- Rb6Si2O7 in P21/c: r²SCAN highest LO frequency of the IR-active modes 969 1/cm
- Ba3AlO4F in Pnma: r²SCAN highest LO frequency of the IR-active modes 807 1/cm
- CuMoO4 in P-1: r2SCAN and HSE06 highest LO frequency of the IR-active modes 1004 1/cm
- RbH3P2O6 in P-1: r²SCAN highest LO frequency of the IR-active modes 2946 1/cm
- FeCrTeO6 in P42nm: r2SCAN+U and HSE06 highest LO frequency of the IR-active modes 792 1/cm
- SrSnN2 in I-42d: r²SCAN highest LO frequency of the IR-active modes 698 1/cm
- KPuO2(CO3) in P63/mmc: r2SCAN and HSE06 highest LO frequency of the IR-active modes 1543 1/cm
- half-Heusler ZrRhSb: r²SCAN highest LO frequency of the IR-active modes 246 1/cm